Simulation summary

Mg-Cr-Rh-In compound MgCrRh4In2 (P4/mmm) | r2SCAN | electrons per atom (filled shells, Cr 3d): 4.7 | band centre from the Fermi level (filled shells, Cr 3d): -2.03 eV | electrons per atom (filled shells, Rh 4d): 8.5 | band centre from the Fermi level (filled shells, Rh 4d): -2.41 eV | electrons per atom (filled shells, In 5s): 1.2 | band centre from the Fermi level (filled shells, In 5s): -6.48 eV
Dy-Co-Ga compound Dy6Co2Ga (Immm) | r2SCAN | electrons per atom (filled shells, Dy 5d): 2.1 | band centre from the Fermi level (filled shells, Dy 5d): -1.53 eV | electrons per atom (filled shells, Co 3d): 7.9 | band centre from the Fermi level (filled shells, Co 3d): -1.67 eV | electrons per atom (filled shells, Ga 4s): 1.2 | band centre from the Fermi level (filled shells, Ga 4s): -6.21 eV
FKO2Se (P2_1/m) | r2SCAN | electrons per atom (filled shells, K 3p): 6.0 | band centre from the valence band top (filled shells, K 3p): -10.96 eV | electrons per atom (filled shells, Se 4p): 2.1 | band centre from the valence band top (filled shells, Se 4p): -4.41 eV | electrons per atom (filled shells, O 2p): 4.9 | band centre from the valence band top (filled shells, O 2p): -1.94 eV
Ir-Pt-Sn compound IrPt2Sn4 (R-3m) | r2SCAN | electrons per atom (filled shells, Ir 5d): 8.2 | band centre from the Fermi level (filled shells, Ir 5d): -2.62 eV | electrons per atom (filled shells, Pt 5d): 9.0 | band centre from the Fermi level (filled shells, Pt 5d): -3.89 eV | electrons per atom (filled shells, Sn 5s): 1.5 | band centre from the Fermi level (filled shells, Sn 5s): -7.65 eV
calcium beryllium fluoride CaBeF4 (I4_1/amd) | r2SCAN | electrons per atom (filled shells, F 2p): 5.7 | band centre from the valence band top (filled shells, F 2p): -1.37 eV
cesium ytterbium fluoride Cs2YbF5 (C2/m) | r2SCAN | electrons per atom (filled shells, F 2p): 5.7 | band centre from the valence band top (filled shells, F 2p): -2.75 eV
Ba3Pd2Sn3 (Cmcm) | r2SCAN | electrons per atom (filled shells, Sn 5p): 3.3 | band centre from the Fermi level (filled shells, Sn 5p): -1.89 eV
Ti-Nb-Ga compound Ti2NbGa4 (I4/mmm) | r2SCAN | electrons per atom (filled shells, Ga 4p): 2.3 | band centre from the Fermi level (filled shells, Ga 4p): -3.42 eV
Ba7La (Fm-3m) | r2SCAN | electrons per atom (filled shells, Ba 5p): 6.0 | band centre from the Fermi level (filled shells, Ba 5p): -14.53 eV | electrons per atom (filled shells, La 5d): 2.5 | band centre from the Fermi level (filled shells, La 5d): -0.53 eV | electrons per atom (filled shells, La 4f): 0.1 | band centre from the Fermi level (filled shells, La 4f): -0.38 eV
strontium calcium gold antimonide SrCaAu2Sb2 (P-3m1) | r2SCAN+rVV10 | electrons per atom (filled shells, Au 5d): 9.8 | band centre from the Fermi level (filled shells, Au 5d): -5.48 eV | electrons per atom (filled shells, Sb 5s): 1.7 | band centre from the Fermi level (filled shells, Sb 5s): -10.28 eV | electrons per atom (filled shells, Sb 5p): 4.4 | band centre from the Fermi level (filled shells, Sb 5p): -3.36 eV
yttrium gold selenide Y7AuSe5 (Cmcm) | r2SCAN+rVV10 | electrons per atom (filled shells, Y 4d): 2.2 | band centre from the Fermi level (filled shells, Y 4d): -3.10 eV | electrons per atom (filled shells, Au 5d): 9.5 | band centre from the Fermi level (filled shells, Au 5d): -5.00 eV | electrons per atom (filled shells, Se 4p): 4.6 | band centre from the Fermi level (filled shells, Se 4p): -5.17 eV
BaLaNbNiO6 (P1) | r2SCAN+U | electrons per atom (filled shells, Ni 3d): 8.2 | band centre from the valence band top (filled shells, Ni 3d): -2.37 eV | electrons per atom (filled shells, Nb 4d): 2.6 | band centre from the valence band top (filled shells, Nb 4d): -3.57 eV | electrons per atom (filled shells, O 2p): 5.0 | band centre from the valence band top (filled shells, O 2p): -2.11 eV